First-principles data

Compound  Theory  Calculated VBM–CBM gap [eV]  experimental value
marcasite-type As2Ru  HSE06 hybrid DFT  0.95  optical gap 0.8 eV (300 K, direct, approximate)